Computed values

formula & space group & case & method & result \\
\hline
cubic Fe$_{6}$La$_{12}$Ge & Im$\bar{3}$, No. 204 & - & r2SCAN meta-GGA & bulk elastic modulus 36 GPa \\
orthorhombic ordered In$_{0.25}$Ga$_{0.75}$Sb$_{0.75}$As$_{0.25}$ & Pmm2, No. 25 & +1.5% [100] uniaxial strain & MACE-MPA-0 (machine-learned potential) & strain-induced change in total energy 1.222 meV per atom; uniaxial stress σ (positive in tension) 0.876 GPa \\